Computed values

Formula, Symmetry, System, experiment, Method, Remark, Result
PtPdIn, C2/m, -, -, PET-OMat-S (machine-learned potential), without LO-TO splitting, highest Γ-point phonon frequency 177 1/cm
Mg3MnO4, I4/mmm, -, -, "r2SCAN+U (on a learned potential's structures, which DFT didn't relax again where its forces were small, with any size correction from that potential's own relaxations)", -, hydrogen interstitial migration energy along the most favorable pathway 0.432 eV
K2NaAlAs2, Ibam, -, "density 2.85 g/cm³ (orthorhombic, X-ray density)", r2SCAN+rVV10, -, ρ_calc 2.89 g/cm^3; signed distance to the hull of all other phases (positive above) -64 meV atom⁻¹; cohesive energy Ec 2.87 eV atom⁻¹
(10-11) Ti5CN4 surface, R-3m, N termination above Ti and N, -, DFT (r2SCAN), -, vacuum work function 4.4 eV
WO3, Pbcm, -, -, DFT (r2SCAN), has imaginary modes; without LO-TO splitting, highest Γ-point phonon frequency 1059 1/cm
MoS2(0001) (P6_3/mmc) on top of HfO2(101) (P4_2/nmc), -, -, -, r2SCAN+rVV10, -, separation work 0.365 J m-2; d_min (film–substrate) 3.02 Å; interface dipole Δ 0.00853 eV
"glassy Se-Si-Ge (36 at.% Si and 8 at.% Ge, balance Se)", -, -, -, r2SCAN with HSE06's shift, "a learned potential made the glass; this method failed a lab check: Tauc gap, between like materials", calculated Tauc-plot optical bandgap 1.923 eV
Ta4Ga2N, Pbam, -, -, DFT (r2SCAN), -, second-order elastic constant C44 112 GPa; second-order elastic constant C55 134 GPa; second-order elastic constant C66 151 GPa
ordered Sn0.5Ge0.5Se2, P-42c, "neutral tin on the germanium site, 24-atom cell, from the pure elements", -, r2SCAN+D3(BJ), doubtful: it includes the strain energy of another functional's geometry, E_f -0.2 eV
CaPtZn4, F-43m, -, -, DFT (r2SCAN), -, energy above the hull (EAH) 37 meV atom⁻¹; cohesive energy Ec 2.74 eV atom⁻¹; ρ_calc 8.85 g/cm^3; formation energy per atom including spin-orbit coupling -0.453 eV atom⁻¹
half-Heusler MgNiBi, -, -, -, PBEsol with spin–orbit coupling, -, phonon energy ħω below which 50% of the resistivity ρ(77 K) arises 11 meV
La2CuIn, P4/mmm, -, -, DFT (r2SCAN), -, rigidity modulus 19.8 GPa; E 52.7 GPa; Poisson's ratio σ 0.33; ρ_calc 6.89 g/cm^3; bulk modulus 51.6 GPa; universal elastic anisotropy index 0.83